Computed values

* beta-Li3PO4: PBEsol unit cell volume 154.4 Å³, number of atoms in the cell 16, volume per atom 9.647 Å³
* ScN (P-6m2): PBE conventional cell volume (2 atoms) 23.59 Å³
* CrZnSi4O10 (P4/ncc): HISS unit cell volume (64 atoms) 766.4 Å³
* Zr8Hf7MnO32 (Fmm2): r2SCAN unit cell volume (Z = 4) 2156 Å³, volume per atom 11.23 Å³
* Ir5Rh (P4/mmm): r2SCAN cell volume V 84.75 Å³, number of atoms in the cell 6, volume per atom 14.12 Å³
* B11 AgTi (P4/nmm): MACE-MPA-0 (machine-learned potential) volume of the unit cell 70.38 Å³, number of formula units Z 2
* Zr3C2 (R-3c): r2SCAN cell volume (hexagonal axes, 30 atoms) 464.5 Å³
* Ge7S5Se2 (C2/m): PBEsol volume of the conventional unit cell 552.3 Å³, number of atoms in the cell 28
* Ga5Al3TeSe7 (P3m1): PET-OMat-S+D3(BJ) (machine-learned potential) unit-cell volume 402.6 Å³, number of formula units Z 1, volume per atom 25.16 Å³
* BaIrGa2 (R-3m): PBEsol unit cell volume (hexagonal axes) 276.0 Å³, number of atoms in the cell 12
* BeCa2F6 (C2/c): r2SCAN+rVV10 unit cell volume (36 atoms) 411.8 Å³
* Ag3Sr (Pnma): HSE06 unit cell volume (16 atoms) 389.6 Å³
* bcc Ta: r2SCAN volume of the unit cell 36.20 Å³, number of atoms in the cell 2
* ZrWCo4 (F-43m): r2SCAN volume of the unit cell (Z = 4) 315.6 Å³
* SnPS3 (R-3): r2SCAN+rVV10 unit-cell volume (hexagonal axes, 30 atoms) 722.0 Å³
* VMgN2 (R-3m): PBEsol cell volume V (hexagonal axes, 12 atoms) 108.1 Å³
* In3Se (R-3m): SevenNet-l3i5 (machine-learned potential) (remark: doubtful: it relaxed to a cell whose proportions differ from the given one's by over 8%) volume of the unit cell (hexagonal axes, Z = 3) 334.9 Å³
* Mg4Hg3S3Te4 (R3m): r2SCAN cell volume (hexagonal axes, 42 atoms) 1249 Å³
* HfCu2MgTe4 (I-42m): PET-OMat-S (machine-learned potential) unit cell volume (16 atoms) 486.7 Å³
* Te (Pm-3m): LDA unit cell volume (1 atom) 30.69 Å³
* CuCaNa2H5 (I4/mcm): r2SCAN volume of the unit cell 405.4 Å³, number of atoms in the cell 36, volume per atom 11.26 Å³
* PdLi2Sb (F-43m): rev-vdW-DF2 unit cell volume (16 atoms) 265.7 Å³
* HgFeCd2Te4 (Pmm2): PBEsol unit cell volume (8 atoms) 255.2 Å³
* ZrAl2CaSe6 (I-42m): PBE volume of the conventional unit cell (Z = 2) 455.7 Å³
* BiSnCu2 (P-6m2): MACE-MPA-0 (machine-learned potential) cell volume (Z = 1) 82.45 Å³, volume per atom 20.61 Å³
* KTP-type RbTiO5As: r2SCAN volume of the unit cell 956.8 Å³, number of atoms in the cell 64
* Ga2SnI6 (R3): rVV10 cell volume V (hexagonal axes, Z = 3) 1083 Å³, volume per atom 40.12 Å³
* NbTa2HfC4 (Cm): r2SCAN cell volume (16 atoms) 183.2 Å³
* matlockite-type SrFI: SCAN+rVV10 unit cell volume 159.1 Å³, number of formula units Z 2
* Mn2LiNaCl6 (R3): SevenNet-0 (machine-learned potential) conventional cell volume (hexagonal axes) 678.8 Å³, number of formula units Z 3
* GaInHf4N2 (P-6m2): PET-OMat-S (machine-learned potential) volume of the unit cell 130.1 Å³, number of formula units Z 1
* ZnAgAu2 (P4/mmm): r2SCAN unit cell volume 65.99 Å³, number of formula units Z 1